Simulation summary

With r²SCAN+rVV10 with HSE06 band edges, we obtain for a bilayer with SnS on top of WSi$_2$N$_4$ (remark: this method failed a lab check: barrier for holes) a hole barrier from the lower sheet into the upper of -0.702 eV.